First-principles data

Task: estimate the DFT-r2SCAN result for Ca2Y (P-3m1).
Answer: imaginary dielectric function ε2 (interband only) at 3 eV 3.1 and imaginary dielectric function ε2 (interband only) at 5 eV 2.4

Q: What does r²SCAN+rVV10 give for NaB3S5 (P1)?
A: The net spin moment is 0.00 Bohr magnetons per atom.

Task: estimate the r²SCAN+rVV10 result for Lu2Se3 (Fddd) (at 600 K).
Answer: lattice thermal conductivity 1.6 W/mK, lattice thermal conductivity κl in the absence of isotopic disorder 1.6 W/mK, lattice thermal conductivity at a crystallite size of 100 nm 1.1 W/mK, thermal diffusivity due to phonons 1.0 mm²/s, ρc_v 1.55 MJ/(m³ K) and heat-capacity-weighted phonon–phonon linewidth in per cent of frequency 2.4

Task: estimate the r²SCAN+U result for AlV3O6 (C2).
Answer: opposite-spin valence band edge below the VBM 0.33 eV and energy separation between the spin-up and spin-down conduction band minima 0.79 eV

Q: What does r²SCAN+rVV10 give for MgCdSn2As4 (I-4)?
A: The elastic shear modulus is 25 GPa and the Young modulus is 65 GPa.

Task: estimate the DFT-HSE06 result for a chemically disordered alloy of ZnSnSbAs (I-42d).
Answer: calculated bandgap energy 0.44 eV

Q: What does r²SCAN+U+rVV10 give for TiOBr (Pmmn)?
A: The Néel temperature TN is 11 K, the T_ord (mean field) is 42 K and the Weiss constant θ is -23 K.

Task: estimate the DFT-r2SCAN result for Ti3Mn2Co (P4/mmm).
Answer: manganese site moment 1.35 Bohr magnetons and cobalt site moment -1.02 Bohr magnetons

Q: What does DFT-r2SCAN give for Cr2NiRh (P4/mmm)?
A: The unscreened Drude ħω_p is 5.21 eV, the lowest principal unscreened plasma frequency is 5.06 eV, the ħω of the lowest plasmon is 11.06 eV, the solar absorptance of an opaque sample is 36 %, the T_vis of a 10 nm film is 12 % and the hyperbolic bandwidth is 0.00 eV.

Task: estimate the DFT-r2SCAN result for Pt3Ga7 (Im-3m).
Answer: ε1 at 633 nm -0.69 and Im(ε) at 633 nm 23

Task: estimate the DFT-r2SCAN result for La2Ni15Rh2 (R-3m).
Answer: ⟨q_Bader⟩(La) 1.49 e, ⟨q_Bader⟩(Ni) -0.15 e and ⟨q_Bader⟩(Rh) -0.33 e

Q: What does DFT-r2SCAN give for a CuAl(001) slab (Pnma) (terminated by CuAl over CuAl)?
A: The outward relaxation of surface Cu atoms relative to the slab center is -0.16 angstrom and the outward relaxation of surface Al atoms relative to the slab center is -0.26 angstrom.

Task: estimate the DFT-r2SCAN result for Hf2Mn2Si2C (C2/m).
Answer: Vzz(Hf) -5.25 ×10²¹ V/m², Hf-site field-gradient asymmetry parameter 0.88, Hf NQCC (absolute value) 428 MHz, highest NQR transition frequency for Hf 84.1 MHz, Vzz(Mn) -3.58 ×10²¹ V/m² and Mn-site field-gradient asymmetry parameter 0.78

Task: estimate the GW (G0W0@r²SCAN) result for orthorhombic LaInO3 (start: r²SCAN).
Answer: calculated bandgap energy 4.73 eV

Q: What does DFT-r2SCAN give for LiSr2PtN2 (Pmmm)?
A: The imaginary dielectric function ε2 (interband only) at 0.5 eV is 0.01, the imaginary dielectric function ε2 (interband only) at 0.75 eV is 0.00, the imaginary dielectric function ε2 (interband only) at 1 eV is 0.10, the imaginary dielectric function ε2 (interband only) at 1.25 eV is 0.63, the imaginary dielectric function ε2 (interband only) at 1.5 eV is 1.2 and the imaginary dielectric function ε2 (interband only) at 2 eV is 2.3.

Task: estimate the DFT-HSE06 result for CoIrNiPtCu6 (P1) (2 + 2 superlattice) (remark: doubtful: it includes the strain energy of another functional's geometry).
Answer: formation energy per atom -0.05 eV atom⁻¹

Q: What does DFT-r2SCAN give for the (112) surface of SrZn2Si2 (I4/mmm)?
A: The E_surf is 0.81 J/m².

Q: What does DFT-r2SCAN give for Sc4SiSe2 (Cmcm)?
A: The orbital-resolved DOS at EF for Sc 3d (eV⁻¹ per Sc atom) is 0.95, the orbital-resolved DOS at EF for Si 3p (eV⁻¹ per Si atom) is 0.078 and the orbital-resolved DOS at EF for Se 4p (eV⁻¹ per Se atom) is 0.054.

Task: estimate the r²SCAN with HSE06 band edges result for N incorporated on the O sublattice in 3R-AgScO2.
Answer: (+1/0) thermodynamic transition level above the valence band edge 0.53 eV, (+1/0) thermodynamic transition level below the conduction band edge 2.98 eV, (0/-1) thermodynamic transition level above the valence band edge 1.15 eV and (0/-1) thermodynamic transition level below the conduction band edge 2.36 eV

Q: What does DFT-PBEsol give for Nb incorporated on the Sc sublattice in Heusler ScNi2In (25% Nb)?
A: The average DOS within approximately ±0.4 eV of the Fermi level is 0.690 states/eV per atom.

Task: estimate the r²SCAN+U result for a FeScO3(0001) slab (P63/mmc) (remark: may be polar).
Answer: E_surf 1.49 J/m²

Q: What does GW (G0W0@r²SCAN) give for PF3 (Ama2) (-0.75% biaxial strain in the (100) plane)?
A: The calculated bandgap energy is 10.24 eV.

Q: What does r²SCAN+U give for AcCoIrO6 (P312)?
A: The mean Co Bader volume is 7.2 Å³, the mean Ac Bader volume is 22.4 Å³, the mean Ir Bader volume is 10.8 Å³ and the mean O Bader volume is 13.3 Å³.

Q: What does N12 give for CaMnF6 (R-3m)?
A: The lowest q = 0 optical phonon frequency ν_opt (minus sign if imaginary) is -56.04 cm-1.

Q: What does DFT-r2SCAN give for monoclinic Eu2SiO4?
A: The energy offset ΔE to the next same-spin valence band is 0.00 eV.

Q: What does DFT-PBEsol give for Mg2Hg2ZnS5 (Cm)?
A: The direction-averaged hole mass mh (harmonic mean) is 0.381 m_e, the modulus of rigidity (Hill average) is 19.17 GPa, the Young's modulus E in the Hill approximation is 52.12 GPa, the VRH Poisson's ratio is 0.359, the longitudinal wave velocity of the polycrystalline aggregate is 4.218 km s⁻¹ and the aggregate shear-wave velocity VS is 1.976 km s⁻¹.

Q: What does HISS give for a neutral N-site vacancy in TiMoCN (P63mc) (32-atom cell)?
A: The net μ_spin per cell is 9.071 Bohr magnetons and the maximum spin magnetic moment on a single atom is 0.756 Bohr magnetons.

Task: estimate the r²SCAN+rVV10 result for C7H5MnNO5 (P21/c).
Answer: Néel temperature TN 6.5 K, T_ord (mean field) 12 K, Weiss constant θ -14 K, magnon bandwidth W 1.4 meV, max. magnon speed 0.89 km s⁻¹ and min. magnon speed 0.31 km s⁻¹

Task: estimate the DFT-r2SCAN result for VRu3 (Pmm2).
Answer: orbital-resolved DOS at EF for V 3d (eV⁻¹ per V atom) 1.07 and orbital-resolved DOS at EF for Ru 4d (eV⁻¹ per Ru atom) 0.70

Task: estimate the r²SCAN + spin-orbit coupling result for holes in Ba2InAsS5 (Cmc21).
Answer: absolute Seebeck coefficient S(T = 600 K) at doping level N = 1e+18 cm⁻³ 662 uV/K, absolute Seebeck coefficient S(T = 600 K) at doping level N = 1e+19 cm⁻³ 464 uV/K, absolute Seebeck coefficient S(T = 600 K) at doping level N = 1e+20 cm⁻³ 266 uV/K and absolute Seebeck coefficient S(T = 600 K) at doping level N = 1e+21 cm⁻³ 78 uV/K

Task: estimate the DFT-r2SCAN result for Lu2YN3 (P-3m1).
Answer: formation energy per atom -2.02 eV atom⁻¹

Task: estimate the DFT-r2SCAN result for NiPt6Ga2 (C2/m).
Answer: n(Ni 3d) per atom summed over filled states 8.7, EF-referenced center of mass of the occupied Ni 3d partial DOS -2.25 eV, n(Pt 5d) per atom summed over filled states 9.0, EF-referenced center of mass of the occupied Pt 5d partial DOS -3.54 eV, n(Ga 4s) per atom summed over filled states 1.2 and EF-referenced center of mass of the occupied Ga 4s partial DOS -7.86 eV